{"formula": "KHgF3", "sg": "Pm-3m", "case": "electrons", "xc": "r²SCAN with spin–orbit coupling", "remark": "The undoped crystal's own electrons and holes change the coefficient by 10 μV/K or more up to 10¹⁸ per cm³ at 900 K, and the second set's often at heavier doping and lower temperature too. Those values hang on the gap, and on giving electrons and holes the same relaxation time. r2SCAN usually makes a gap too narrow. HSE06 gives these bands a gap of 2.16 eV", "thermoelectric power at 300 K and a carrier density of 1e+18 cm⁻³ [uV/K]": -370, "thermoelectric power at 300 K and a carrier density of 1e+19 cm⁻³ [uV/K]": -183, "thermoelectric power at 300 K and a carrier density of 1e+20 cm⁻³ [uV/K]": -53}
{"formula": "beta-aluminum titanate", "case": "electrons as charge carriers", "xc": "r²SCAN with spin–orbit coupling", "thermoelectric power at 300 K and a carrier density of 1e+18 cm⁻³ [uV/K]": -622, "thermoelectric power at 300 K and a carrier density of 1e+19 cm⁻³ [uV/K]": -425, "thermoelectric power at 300 K and a carrier density of 1e+20 cm⁻³ [uV/K]": -232, "thermoelectric power at 300 K and a carrier density of 1e+21 cm⁻³ [uV/K]": -90}
{"formula": "pentahydrite (MgSO₄·5H₂O)", "case": "electrons as charge carriers", "xc": "HSE06 with spin–orbit coupling", "thermoelectric power at 300 K and a carrier density of 1e+18 cm⁻³ [uV/K]": -407, "thermoelectric power at 300 K and a carrier density of 1e+19 cm⁻³ [uV/K]": -216, "thermoelectric power at 300 K and a carrier density of 1e+20 cm⁻³ [uV/K]": -70}
{"formula": "Ag₂Mg₂TeO₆", "sg": "C2/m", "case": "electrons as charge carriers", "xc": "r²SCAN with spin–orbit coupling", "thermoelectric power at 300 K and a carrier density of 1e+18 cm⁻³ [uV/K]": -414, "thermoelectric power at 300 K and a carrier density of 1e+19 cm⁻³ [uV/K]": -222, "thermoelectric power at 300 K and a carrier density of 1e+20 cm⁻³ [uV/K]": -74}
{"formula": "Li₂PdF₆", "sg": "P4₂/mnm", "case": "free holes", "xc": "r²SCAN with spin–orbit coupling", "remark": "The holes are so heavy that they may hop rather than move in bands, which the calculation assumes", "thermoelectric power at 300 K and a carrier density of 1e+18 cm⁻³ [uV/K]": 787, "thermoelectric power at 300 K and a carrier density of 1e+19 cm⁻³ [uV/K]": 589, "thermoelectric power at 300 K and a carrier density of 1e+20 cm⁻³ [uV/K]": 390, "thermoelectric power at 300 K and a carrier density of 1e+21 cm⁻³ [uV/K]": 194}
{"formula": "Ba3Sc4O9", "sg": "R-3m", "case": "electrons", "xc": "r²SCAN with spin–orbit coupling", "thermoelectric power at 300 K and a carrier density of 1e+18 cm⁻³ [uV/K]": -683, "thermoelectric power at 300 K and a carrier density of 1e+19 cm⁻³ [uV/K]": -485, "thermoelectric power at 300 K and a carrier density of 1e+20 cm⁻³ [uV/K]": -290, "thermoelectric power at 300 K and a carrier density of 1e+21 cm⁻³ [uV/K]": -112}
{"formula": "LiGe", "sg": "I4₁/a", "case": "electrons as charge carriers", "xc": "HSE06 with spin–orbit coupling", "thermoelectric power at 300 K and a carrier density of 1e+18 cm⁻³ [uV/K]": -6, "thermoelectric power at 300 K and a carrier density of 1e+19 cm⁻³ [uV/K]": -8, "thermoelectric power at 300 K and a carrier density of 1e+20 cm⁻³ [uV/K]": -23, "thermoelectric power at 300 K and a carrier density of 1e+21 cm⁻³ [uV/K]": -46}
{"formula": "Cu₂ZrSe₂S", "sg": "C2/m", "case": "electrons as charge carriers", "xc": "HSE06 with spin–orbit coupling", "thermoelectric power at 300 K and a carrier density of 1e+18 cm⁻³ [uV/K]": -499, "thermoelectric power at 300 K and a carrier density of 1e+19 cm⁻³ [uV/K]": -303, "thermoelectric power at 300 K and a carrier density of 1e+20 cm⁻³ [uV/K]": -131, "thermoelectric power at 300 K and a carrier density of 1e+21 cm⁻³ [uV/K]": -21}
{"formula": "Cd₂SeS", "sg": "P3m1", "case": "free holes", "xc": "HSE06 with spin–orbit coupling", "thermoelectric power at 300 K and a carrier density of 1e+18 cm⁻³ [uV/K]": 440, "thermoelectric power at 300 K and a carrier density of 1e+19 cm⁻³ [uV/K]": 251, "thermoelectric power at 300 K and a carrier density of 1e+20 cm⁻³ [uV/K]": 115, "thermoelectric power at 300 K and a carrier density of 1e+21 cm⁻³ [uV/K]": 42}
{"formula": "Ba₃AsN", "sg": "C2/m", "case": "free holes", "xc": "HSE06 with spin–orbit coupling", "thermoelectric power at 300 K and a carrier density of 1e+18 cm⁻³ [uV/K]": 359, "thermoelectric power at 300 K and a carrier density of 1e+19 cm⁻³ [uV/K]": 176, "thermoelectric power at 300 K and a carrier density of 1e+20 cm⁻³ [uV/K]": 61, "thermoelectric power at 300 K and a carrier density of 1e+21 cm⁻³ [uV/K]": 53}
{"formula": "MgAl₂Si₂", "sg": "P3̄m1", "case": "free holes", "xc": "HSE06 with spin–orbit coupling", "thermoelectric power at 300 K and a carrier density of 1e+18 cm⁻³ [uV/K]": -18, "thermoelectric power at 300 K and a carrier density of 1e+19 cm⁻³ [uV/K]": -17, "thermoelectric power at 300 K and a carrier density of 1e+20 cm⁻³ [uV/K]": -12, "thermoelectric power at 300 K and a carrier density of 1e+21 cm⁻³ [uV/K]": 22}
{"formula": "NbGa₃", "sg": "I4/mmm", "case": "electrons as charge carriers", "xc": "HSE06 with spin–orbit coupling", "thermoelectric power at 300 K and a carrier density of 1e+18 cm⁻³ [uV/K]": -7, "thermoelectric power at 300 K and a carrier density of 1e+19 cm⁻³ [uV/K]": -7, "thermoelectric power at 300 K and a carrier density of 1e+20 cm⁻³ [uV/K]": -7, "thermoelectric power at 300 K and a carrier density of 1e+21 cm⁻³ [uV/K]": 1}
{"formula": "ScAl₇N₈", "sg": "Cm", "case": "electrons as charge carriers", "xc": "HSE06 with spin–orbit coupling", "thermoelectric power at 300 K and a carrier density of 1e+18 cm⁻³ [uV/K]": -340, "thermoelectric power at 300 K and a carrier density of 1e+19 cm⁻³ [uV/K]": -158, "thermoelectric power at 300 K and a carrier density of 1e+20 cm⁻³ [uV/K]": -43}
{"formula": "Ba₂MgF₆", "sg": "I4/mmm", "case": "free holes", "xc": "r²SCAN with spin–orbit coupling", "remark": "The holes are so heavy that they may hop rather than move in bands, which the calculation assumes", "thermoelectric power at 300 K and a carrier density of 1e+18 cm⁻³ [uV/K]": 816, "thermoelectric power at 300 K and a carrier density of 1e+19 cm⁻³ [uV/K]": 618, "thermoelectric power at 300 K and a carrier density of 1e+20 cm⁻³ [uV/K]": 420, "thermoelectric power at 300 K and a carrier density of 1e+21 cm⁻³ [uV/K]": 226}
{"formula": "Hg₂P₃Cl", "sg": "C2/c", "case": "electrons as charge carriers", "xc": "r²SCAN with spin–orbit coupling", "thermoelectric power at 300 K and a carrier density of 1e+18 cm⁻³ [uV/K]": -420, "thermoelectric power at 300 K and a carrier density of 1e+19 cm⁻³ [uV/K]": -228, "thermoelectric power at 300 K and a carrier density of 1e+20 cm⁻³ [uV/K]": -79, "thermoelectric power at 300 K and a carrier density of 1e+21 cm⁻³ [uV/K]": -42}
{"formula": "LaRhC₂", "sg": "P4₁", "case": "electrons as charge carriers", "xc": "r²SCAN with spin–orbit coupling", "remark": "The undoped crystal's own electrons and holes change the coefficient by 10 μV/K or more up to 10²⁰ per cm³ at 300 K, up to 10²¹ at 600 K and up to 10²¹ at 900 K, and the second set's often at heavier doping and lower temperature too. Those values, of which some even have their sign reversed, hang on the gap, and on giving electrons and holes the same relaxation time. r2SCAN can close a real gap. HSE06 gives these bands a gap of 0.19 eV", "thermoelectric power at 300 K and a carrier density of 1e+18 cm⁻³ [uV/K]": 33, "thermoelectric power at 300 K and a carrier density of 1e+19 cm⁻³ [uV/K]": 20, "thermoelectric power at 300 K and a carrier density of 1e+20 cm⁻³ [uV/K]": -79, "thermoelectric power at 300 K and a carrier density of 1e+21 cm⁻³ [uV/K]": -75}
{"formula": "Cs₂LiNbS₄", "sg": "P1̄", "case": "free holes", "xc": "HSE06 with spin–orbit coupling", "thermoelectric power at 300 K and a carrier density of 1e+18 cm⁻³ [uV/K]": 651, "thermoelectric power at 300 K and a carrier density of 1e+19 cm⁻³ [uV/K]": 453, "thermoelectric power at 300 K and a carrier density of 1e+20 cm⁻³ [uV/K]": 259, "thermoelectric power at 300 K and a carrier density of 1e+21 cm⁻³ [uV/K]": 101}
{"formula": "dysprosium aluminate perovskite", "case": "electrons as charge carriers", "xc": "HSE06", "thermoelectric power at 300 K and a carrier density of 1e+18 cm⁻³ [uV/K]": -608, "thermoelectric power at 300 K and a carrier density of 1e+19 cm⁻³ [uV/K]": -410, "thermoelectric power at 300 K and a carrier density of 1e+20 cm⁻³ [uV/K]": -214, "thermoelectric power at 300 K and a carrier density of 1e+21 cm⁻³ [uV/K]": -55}
{"formula": "Zn₂Sn₂Sb₃P", "sg": "C2", "case": "electrons as charge carriers", "xc": "HSE06 with spin–orbit coupling", "thermoelectric power at 300 K and a carrier density of 1e+18 cm⁻³ [uV/K]": -330, "thermoelectric power at 300 K and a carrier density of 1e+19 cm⁻³ [uV/K]": -155, "thermoelectric power at 300 K and a carrier density of 1e+20 cm⁻³ [uV/K]": -59}
{"formula": "In₇RhGeO₈", "sg": "F4̄3m", "case": "free holes", "xc": "r²SCAN with spin–orbit coupling", "remark": "The undoped crystal's own electrons and holes change the coefficient by 10 μV/K or more up to 10¹⁹ per cm³ at 900 K, and the second set's often at heavier doping and lower temperature too. Those values hang on the gap, and on giving electrons and holes the same relaxation time. r2SCAN usually makes a gap too narrow. HSE06 gives these bands a gap of 1.66 eV; The holes are so heavy that they may hop rather than move in bands, which the calculation assumes", "thermoelectric power at 300 K and a carrier density of 1e+18 cm⁻³ [uV/K]": 854, "thermoelectric power at 300 K and a carrier density of 1e+19 cm⁻³ [uV/K]": 656, "thermoelectric power at 300 K and a carrier density of 1e+20 cm⁻³ [uV/K]": 458, "thermoelectric power at 300 K and a carrier density of 1e+21 cm⁻³ [uV/K]": 258}
{"formula": "Cu₂MgSiSe₃S", "sg": "Cm", "case": "free holes", "xc": "r²SCAN with spin–orbit coupling", "thermoelectric power at 300 K and a carrier density of 1e+18 cm⁻³ [uV/K]": 567, "thermoelectric power at 300 K and a carrier density of 1e+19 cm⁻³ [uV/K]": 372, "thermoelectric power at 300 K and a carrier density of 1e+20 cm⁻³ [uV/K]": 195, "thermoelectric power at 300 K and a carrier density of 1e+21 cm⁻³ [uV/K]": 92}
{"formula": "tribarium tungstate", "sg": "P1̄", "case": "electrons as charge carriers", "xc": "r²SCAN with spin–orbit coupling", "thermoelectric power at 300 K and a carrier density of 1e+18 cm⁻³ [uV/K]": -563, "thermoelectric power at 300 K and a carrier density of 1e+19 cm⁻³ [uV/K]": -367, "thermoelectric power at 300 K and a carrier density of 1e+20 cm⁻³ [uV/K]": -184, "thermoelectric power at 300 K and a carrier density of 1e+21 cm⁻³ [uV/K]": -58}
{"formula": "Ba2Cu2O3", "sg": "C2/m", "case": "holes", "xc": "HSE06 with spin–orbit coupling", "thermoelectric power at 300 K and a carrier density of 1e+18 cm⁻³ [uV/K]": 777, "thermoelectric power at 300 K and a carrier density of 1e+19 cm⁻³ [uV/K]": 579, "thermoelectric power at 300 K and a carrier density of 1e+20 cm⁻³ [uV/K]": 382, "thermoelectric power at 300 K and a carrier density of 1e+21 cm⁻³ [uV/K]": 193}
{"formula": "Ba2SnSe2S2", "sg": "P21/m", "case": "holes", "xc": "HSE06 with spin–orbit coupling", "thermoelectric power at 300 K and a carrier density of 1e+18 cm⁻³ [uV/K]": 475, "thermoelectric power at 300 K and a carrier density of 1e+19 cm⁻³ [uV/K]": 281, "thermoelectric power at 300 K and a carrier density of 1e+20 cm⁻³ [uV/K]": 117, "thermoelectric power at 300 K and a carrier density of 1e+21 cm⁻³ [uV/K]": 22}
{"formula": "NaPTeO₅", "sg": "P1̄", "case": "free holes", "xc": "r²SCAN with spin–orbit coupling", "thermoelectric power at 300 K and a carrier density of 1e+18 cm⁻³ [uV/K]": 651, "thermoelectric power at 300 K and a carrier density of 1e+19 cm⁻³ [uV/K]": 454, "thermoelectric power at 300 K and a carrier density of 1e+20 cm⁻³ [uV/K]": 260, "thermoelectric power at 300 K and a carrier density of 1e+21 cm⁻³ [uV/K]": 89}
{"formula": "zinc tantalate", "sg": "Imm2", "case": "free holes", "xc": "HSE06 with spin–orbit coupling", "thermoelectric power at 300 K and a carrier density of 1e+18 cm⁻³ [uV/K]": 643, "thermoelectric power at 300 K and a carrier density of 1e+19 cm⁻³ [uV/K]": 445, "thermoelectric power at 300 K and a carrier density of 1e+20 cm⁻³ [uV/K]": 253, "thermoelectric power at 300 K and a carrier density of 1e+21 cm⁻³ [uV/K]": 87}
{"formula": "NaTlO₂", "sg": "R3̄m", "case": "electrons as charge carriers", "xc": "HSE06 with spin–orbit coupling", "thermoelectric power at 300 K and a carrier density of 1e+18 cm⁻³ [uV/K]": -328, "thermoelectric power at 300 K and a carrier density of 1e+19 cm⁻³ [uV/K]": -147, "thermoelectric power at 300 K and a carrier density of 1e+20 cm⁻³ [uV/K]": -40}
{"formula": "MgHg2Te3", "sg": "Cmc21", "case": "electrons", "xc": "HSE06 with spin–orbit coupling", "thermoelectric power at 300 K and a carrier density of 1e+18 cm⁻³ [uV/K]": -184, "thermoelectric power at 300 K and a carrier density of 1e+19 cm⁻³ [uV/K]": -59}
{"formula": "Zn₃WN₄", "sg": "I4̄2m", "case": "electrons as charge carriers", "xc": "r²SCAN with spin–orbit coupling", "thermoelectric power at 300 K and a carrier density of 1e+18 cm⁻³ [uV/K]": -553, "thermoelectric power at 300 K and a carrier density of 1e+19 cm⁻³ [uV/K]": -357, "thermoelectric power at 300 K and a carrier density of 1e+20 cm⁻³ [uV/K]": -177, "thermoelectric power at 300 K and a carrier density of 1e+21 cm⁻³ [uV/K]": -52}
{"formula": "MgZnTeSe", "sg": "R3m", "case": "free holes", "xc": "r²SCAN with spin–orbit coupling", "thermoelectric power at 300 K and a carrier density of 1e+18 cm⁻³ [uV/K]": 427, "thermoelectric power at 300 K and a carrier density of 1e+19 cm⁻³ [uV/K]": 238, "thermoelectric power at 300 K and a carrier density of 1e+20 cm⁻³ [uV/K]": 87, "thermoelectric power at 300 K and a carrier density of 1e+21 cm⁻³ [uV/K]": 26}
{"formula": "C₄H₆ClCuN₁₀", "sg": "P2/c", "case": "free holes", "xc": "r²SCAN with spin–orbit coupling", "remark": "The undoped crystal's own electrons and holes change the coefficient by 10 μV/K or more up to 10¹⁸ per cm³ at 300 K, up to 10²⁰ at 600 K and up to 10²⁰ at 900 K, and the second set's often at heavier doping and lower temperature too. Those values hang on the gap, and on giving electrons and holes the same relaxation time. r2SCAN usually makes a gap too narrow. HSE06 gives these bands a gap of 1.34 eV; The holes are so heavy that they may hop rather than move in bands, which the calculation assumes", "thermoelectric power at 300 K and a carrier density of 1e+18 cm⁻³ [uV/K]": 720, "thermoelectric power at 300 K and a carrier density of 1e+19 cm⁻³ [uV/K]": 538, "thermoelectric power at 300 K and a carrier density of 1e+20 cm⁻³ [uV/K]": 338, "thermoelectric power at 300 K and a carrier density of 1e+21 cm⁻³ [uV/K]": 128}
{"formula": "Pr2O2Te", "sg": "I4/mmm", "case": "electrons", "xc": "r²SCAN with spin–orbit coupling", "thermoelectric power at 300 K and a carrier density of 1e+18 cm⁻³ [uV/K]": -722, "thermoelectric power at 300 K and a carrier density of 1e+19 cm⁻³ [uV/K]": -524, "thermoelectric power at 300 K and a carrier density of 1e+20 cm⁻³ [uV/K]": -326, "thermoelectric power at 300 K and a carrier density of 1e+21 cm⁻³ [uV/K]": -128}